GdNpO6Ra2 (space group Fm-3m, No. 225) / r2SCAN+U / Vzz(O): 0.72 ×10²¹ V/m² / asymmetry parameter η of the O EFG tensor: 0.80 / modulus of the oxygen nuclear quadrupole coupling e²Qq/h: 0.444 MHz / max. NQR freq. (O): 0.121 MHz
NaP15 (space group P-1, No. 2) / r2SCAN+rVV10 / Vzz(Na): 1.00 ×10²¹ V/m² / asymmetry parameter η of the Na EFG tensor: 0.82 / modulus of the sodium nuclear quadrupole coupling e²Qq/h: 2.50 MHz / max. NQR freq. (Na): 1.38 MHz
BaGaNO (space group Pca21, No. 29) / r2SCAN meta-GGA / Vzz(Ba): -12.1 ×10²¹ V/m² / asymmetry parameter η of the Ba EFG tensor: 0.68 / modulus of the barium nuclear quadrupole coupling e²Qq/h: 68.8 MHz / max. NQR freq. (Ba): 37.0 MHz / Vzz(Ga): 5.17 ×10²¹ V/m² / asymmetry parameter η of the Ga EFG tensor: 0.94
K4O12PbU3 (space group Im-3m, No. 229) / r2SCAN meta-GGA / Vzz(K): 0.84 ×10²¹ V/m² / asymmetry parameter η of the K EFG tensor: 0.00 / modulus of the potassium nuclear quadrupole coupling e²Qq/h: 1.22 MHz / max. NQR freq. (K): 0.610 MHz / Vzz(Pb): 0.00 ×10²¹ V/m² / Vzz(U): 36.7 ×10²¹ V/m²
C6H7CdI2NO (space group P-1, No. 2) / r2SCAN+rVV10 / Vzz(N): 5.53 ×10²¹ V/m² / asymmetry parameter η of the N EFG tensor: 0.45 / modulus of the nitrogen nuclear quadrupole coupling e²Qq/h: 2.74 MHz / max. NQR freq. (N): 2.36 MHz / Vzz(Cd): -4.88 ×10²¹ V/m² / asymmetry parameter η of the Cd EFG tensor: 0.26
Ca5In4Ga (space group P4/mmm) / r2SCAN meta-GGA / Vzz(Ga): 0.92 ×10²¹ V/m² / asymmetry parameter η of the Ga EFG tensor: 0.00 / modulus of the gallium nuclear quadrupole coupling e²Qq/h: 3.81 MHz / max. NQR freq. (Ga): 1.91 MHz
FeGa3Ge2La3 (space group P-62m, No. 189) / r2SCAN meta-GGA / Vzz(Ga): -8.51 ×10²¹ V/m² / asymmetry parameter η of the Ga EFG tensor: 0.09 / modulus of the gallium nuclear quadrupole coupling e²Qq/h: 35.2 MHz / max. NQR freq. (Ga): 17.6 MHz / Vzz(Ge): -13.5 ×10²¹ V/m² / asymmetry parameter η of the Ge EFG tensor: 0.09
CSSc4 (space group Imma, No. 74) / r2SCAN meta-GGA / Vzz(C): -0.33 ×10²¹ V/m² / asymmetry parameter η of the C EFG tensor: 0.50 / Vzz(S): -1.78 ×10²¹ V/m² / asymmetry parameter η of the S EFG tensor: 0.37 / modulus of the sulfur nuclear quadrupole coupling e²Qq/h: 2.99 MHz / max. NQR freq. (S): 1.53 MHz